Calculated properties

MgAl2O4 spinel, Mg on the Al site
functional: DD-RSH-CAM
remark: further charges may be stable
E_ZPL (electron capture, initial charge 0): 6.89 eV
dFC (electron capture, initial charge state 0): 1.72 eV
average vibrational quantum for electron capture by a centre of charge 0: 71 meV
lower limit on the Huang–Rhys factor for electron capture by a center of charge 0: 24.2
classical barrier for electron capture by multiphonon emission at a center of charge 0: 3.90 eV
photoluminescence peak energy for radiative recombination of a conduction-band electron with the defect in charge state 0: 5.17 eV